SiSbSe3 [#148] was studied in r²SCAN+D3(BJ)-ATM+SOC, where its volume of the conventional unit cell (hexagonal axes) equals 797.8 Å³ and its number of formula units Z equals 6.
CaBaGe4O10 [#1] was studied in PBEsol, where its volume of the conventional unit cell equals 192.8 Å³, its number of formula units Z equals 1 and its volume per atom equals 12.05 Å³.